{"formula": "Pt8CuAg3", "sg": "P-4m2", "xc": "MACE-MPA-0 (machine-learned potential)", "conventional cell volume (Z = 1) [Å³]": 205.4}
{"formula": "HfZr3Fe4Cu2", "sg": "P1", "xc": "r²SCAN", "cell volume V [Å³]": 153.1, "number of formula units Z": 1, "volume per atom [Å³]": 15.31}
{"formula": "Mn8Ir", "sg": "I4/mmm", "xc": "r²SCAN", "cell volume V (18 atoms) [Å³]": 257.4}
{"formula": "CaNiO3", "sg": "P63mc", "xc": "r²SCAN", "volume of the conventional unit cell [Å³]": 112.2, "number of atoms in the cell": 10}
{"formula": "thallium(III) oxide", "sg": "Fddd", "xc": "r²SCAN", "unit cell volume (Z = 16) [Å³]": 1274}
{"formula": "Ca2ZnO3", "sg": "Cmc21", "xc": "r2SCAN+D3(BJ)", "unit cell volume [Å³]": 347.9, "number of formula units Z": 4}
{"formula": "HfTiPd", "sg": "P4/mmm", "xc": "r²SCAN", "volume of the conventional unit cell [Å³]": 105.9, "number of atoms in the cell": 6, "volume per atom [Å³]": 17.65}
{"formula": "antifluorite magnesium stannide", "xc": "rev-vdW-DF2", "unit-cell volume (Z = 4) [Å³]": 311.4}
{"formula": "ScBiO3", "sg": "P-3m1", "xc": "MACE-MPA-0 (machine-learned potential)", "cell volume V [Å³]": 136.8, "number of formula units Z": 2}
{"formula": "HfTi3Si4", "sg": "Pmmm", "xc": "PET-MAD-S 1.6 (machine-learned potential)", "unit cell volume [Å³]": 121.8, "number of formula units Z": 1}
{"formula": "CoNiIn2", "sg": "P4/mmm", "xc": "r²SCAN", "unit cell volume (4 atoms) [Å³]": 60.76, "volume per atom [Å³]": 15.19}
{"formula": "AgPb2Nb3O10", "sg": "Cm", "xc": "HSEsol", "cell volume V [Å³]": 1742, "number of formula units Z": 8}
{"formula": "Ta3Ga", "sg": "P4/mmm", "xc": "GAM", "volume of the conventional unit cell [Å³]": 69.25, "number of atoms in the cell": 4}
{"formula": "Cu4Au2Al", "sg": "I4/mmm", "xc": "r²SCAN", "cell volume [Å³]": 205.8, "number of atoms in the cell": 14}
{"formula": "TiMn2 Laves phase", "xc": "revPBE", "conventional cell volume (Z = 4) [Å³]": 154.4, "volume per atom [Å³]": 12.87}
{"formula": "Ba2CoO3", "sg": "Immm", "xc": "GGA-PBEsol", "volume of the unit cell [Å³]": 193.2, "number of formula units Z": 2}
{"formula": "V7B4C4", "sg": "Immm", "xc": "r²SCAN", "volume of the conventional unit cell (30 atoms) [Å³]": 262.2}
{"formula": "Au2Ag3", "sg": "P2/m", "xc": "r²SCAN", "unit cell volume [Å³]": 174.0, "number of atoms in the cell": 10}
{"formula": "ZrNiSi2", "sg": "P4mm", "xc": "PET-OMat-S (machine-learned potential)", "unit cell volume [Å³]": 60.80, "number of formula units Z": 1}
{"formula": "gallium tantalate", "sg": "Pnc2", "xc": "r²SCAN", "unit cell volume [Å³]": 127.6, "number of atoms in the cell": 12}
{"formula": "KSc2NbO6", "sg": "C2/m", "xc": "r2SCAN+rVV10+SOC", "unit cell volume [Å³]": 495.8, "number of atoms in the cell": 40}
{"formula": "KInSnCl4", "sg": "I4mm", "xc": "r2SCAN+rVV10", "volume of the unit cell (Z = 2) [Å³]": 468.2}
{"formula": "Ag2Cu3Ge", "sg": "R-3m", "xc": "r²SCAN", "unit-cell volume (hexagonal axes) [Å³]": 253.8, "number of formula units Z": 3, "volume per atom [Å³]": 14.10}
{"formula": "Tl4O(CO3)", "sg": "P21/m", "xc": "r²SCAN", "cell volume V (Z = 2) [Å³]": 371.3}
{"formula": "CoIr5Ni3", "sg": "P31m", "xc": "PET-OMat-S (machine-learned potential)", "cell volume V (Z = 1) [Å³]": 117.6, "volume per atom [Å³]": 13.06}
{"formula": "HfSnS2Se2", "sg": "Pm", "xc": "optB88-vdW", "unit cell volume [Å³]": 153.3, "number of atoms in the cell": 6, "volume per atom [Å³]": 25.54}
{"formula": "UMn4P2", "sg": "P42/mnm", "xc": "GGA-PBE", "unit cell volume [Å³]": 184.4, "number of formula units Z": 2, "volume per atom [Å³]": 13.17}
{"formula": "Ba2Cd3Zn", "sg": "P21/m", "xc": "r²SCAN", "unit cell volume [Å³]": 363.7, "number of formula units Z": 2}
{"formula": "Fe5IrB2", "sg": "Amm2", "xc": "r²SCAN", "unit-cell volume [Å³]": 168.0, "number of atoms in the cell": 16}
{"formula": "α-cesium lead bromide", "xc": "SevenNet-0 (machine-learned potential)", "volume of the unit cell (5 atoms) [Å³]": 216.9}
{"formula": "ordered Mg0.5Cd0.25Zn0.25O", "sg": "P3m1", "xc": "GGA-PBE", "unit-cell volume [Å³]": 106.9, "number of atoms in the cell": 8}
{"formula": "lanthanum sulfide", "sg": "R-3c", "xc": "PET-MAD-S 1.6 (machine-learned potential)", "conventional cell volume (hexagonal axes, Z = 6) [Å³]": 896.0}